crystal; space group; method; Bader partial charge averaged over Zr sites [e]; Bader partial charge averaged over Ta sites [e]; Bader partial charge averaged over C sites [e]
ZrTaC2; P4/mmm; r²SCAN; 1.99; 1.99; -1.99